Formula & Symmetry & Case & Method & Remark & Result \\
\hline
ordered SnTe₀.₂₅S₁.₇₅ & P3m1, trigonal & free-standing 2D crystal, 1 layer & HSE06+D3 & - & cleavage energy 0.20 J/m² \\
Zn₀.₅Mn₀.₅Se & F-43m, cubic & configurationally random alloy & r2SCAN & - & mean absolute spin magnetic moment within Mn atomic spheres 4.25 μB \\
C₂₂H₁₅NOS & P-1, triclinic & - & r2SCAN+rVV10 shifted to the HSE06 gap & - & calculated blueshift of the absorption onset from the bandgap 0.07 eV; direct absorption onset at α = 10 μm⁻¹ 2.77 eV; direct absorption coefficient at 589 nm 0.00 per μm; limiting efficiency of a 0.5-micrometre-thick solar cell based on the direct absorption spectrum 7.9 % \\
chromium gallium carbide & P6₃/mmc, hexagonal & - & r2SCAN & - & C 2p orbital occupancy per atom 3.3; centroid of the occupied C 2p PDOS (EF = 0) -4.69 eV \\
LiMn₂Pd₃ intermetallic & Pmmm, orthorhombic & - & r2SCAN & - & ρ 8.39 g/cc; signed distance to the hull of all other phases (positive above) 10 meV/atom; cohesive energy 3.88 eV/atom; total DOS at the Fermi energy 0.25 per eV per atom \\
P21/m Ir4Si5(100) on I41md NbAs(101) & - & - & r2SCAN+rVV10 & - & ideal work of separation 3.58 J/m²; smallest cross-interface atomic separation 2.45 Å; ΔΦ (film relative to the substrate) 0.36 eV \\
CrRhAs (chromium rhodium arsenide) & P-62m, hexagonal & - & r2SCAN & - & Cr 3d projected DOS at the Fermi level (states/eV per Cr atom) 0.42; Rh 4d projected DOS at the Fermi level (states/eV per Rh atom) 0.37; As 4s projected DOS at the Fermi level (states/eV per As atom) 0.028; As 4p projected DOS at the Fermi level (states/eV per As atom) 0.18 \\
(100) BaBiS₂F surface & P4/nmm, tetragonal & 4.2 Å film & vdW-DF3-opt1 & - & surface EA 4.48 eV \\
IrBrCl3 & Cc & 193Ir Mössbauer spectrum & r2SCAN+rVV10 & - & Ir Mössbauer isomer shift with respect to iridium metal -1.13 mm/s \\
PtTa₂Se₆ (platinum tantalum selenide) & C2/m, monoclinic & free-standing 2D crystal, 1 layer & r2SCAN+D3(BJ) & - & cleavage energy 0.44 J/m² \\
Na₂NpPuN₄ (sodium neptunium plutonium nitride) & P2/m, monoclinic & - & r2SCAN & - & effective density of states for holes at room temperature 1e+20 per cm³; separation of the two highest valence bands in the VBM spin channel 0.05 eV; energy spacing ΔE between the α- and β-spin valence-band tops 0.62 eV \\
Fe7Ni5 & P4/mmm & (112) surface & r2SCAN & - & surface energy 2.47 J/m² \\
FeIn₂AlO₆ (iron indium aluminum oxide) & R3, rhombohedral & - & r2SCAN+U & - & C15 5.5 GPa \\
Y₃RhGe₃ (yttrium rhodium germanide) & C2/m, monoclinic & - & r2SCAN & - & unscreened plasma frequency 2.27 eV; root-mean-square Fermi velocity 3.03 ×10⁵ m/s; ρλ 31.0 ×10⁻¹⁶ Ω m²; minimum plasma frequency 2.10 eV; highest plasma frequency ωp in any direction 2.54 eV; ρ0λ along the best axis 25.3 ×10⁻¹⁶ Ω m² \\
SrAuIn intermetallic & Pnma, orthorhombic & - & r2SCAN & - & density of states at the Fermi level with spin-orbit coupling 0.40 per eV per atom \\
Ba₂Cu₃CmO₆ & P4/mmm, tetragonal & - & r2SCAN+U & - & ΔEf -2.12 eV/atom \\
LaIn2BiTe4 & P2/m & +3.6% biaxial strain in the (001) plane, other dimensions held & SevenNet-l3i5 (machine-learned potential) & - & elastic strain energy 15.50 meV/atom; ⟨σ∥⟩ (tension positive) 1.746 GPa \\
Ba₂YGaO₅ (barium yttrium gallium oxide) & P2₁/c, monoclinic & - & HSE06 & - & calculated Eg 5.20 eV \\
KHfS₂F & P2₁/m, monoclinic & Al dopant on a Hf site, in the growth that favours it most & r2SCAN with HSE06 band edges & further charges may be stable & formation energy in the +3 charge state with the Fermi level at the valence band maximum -0.48 eV; formation energy in the +2 charge state with the Fermi level at the valence band maximum 0.25 eV; formation energy in the +1 charge state with the Fermi level at the valence band maximum 0.87 eV; formation energy in the 0 charge state with the Fermi level at the valence band maximum 1.59 eV; formation energy in the -1 charge state with the Fermi level at the valence band maximum 2.56 eV \\
Ni₃Cu₇ intermetallic & Cm, monoclinic & - & PET-OMat-S (machine-learned potential) & - & ΔEf 0.02 eV/atom \\
CaMn4O6 & P21 & - & r2SCAN+U and HSE06 & - & C44 64.6 GPa; C55 60.7 GPa; C66 52.9 GPa; C15 -25.1 GPa; C25 -15.6 GPa; C35 -24.7 GPa \\
BaLa₂Mg₃ intermetallic & P4/mmm, tetragonal & - & r2SCAN & - & unscreened intraband plasma energy 2.83 eV; lowest of the three principal unscreened plasma energies 2.60 eV; first (lowest) plasmon energy 9.71 eV; −ε′/ε″ (633 nm) 0.34; opaque-surface solar absorptance α_sol 41 %; luminous transmittance of a 10 nm thick film 31 % \\
(010) Rh2O3(II)-type indium oxide surface & - & O termination above 2 O & r2SCAN & - & outward displacement of the outermost O atoms relative to the slab centre -0.05 Å \\
Bi₁₄PdBr₁₆ (bismuth palladium bromide) & P-1, triclinic & - & r2SCAN+rVV10 & - & dNN(Bi–Br) 2.74 Å; dNN(Bi–Pd) 2.96 Å \\